Simulation summary

Calculations on Mg6Ir2B (Pmm2) with r²SCAN yield a volume per atom of 18.1 Å³ per atom. With r²SCAN, we obtain for the (010) surface of ZrTa2C (Cmmm) (ending in Ta over ZrC) a specific surface energy of 3.19 J/m².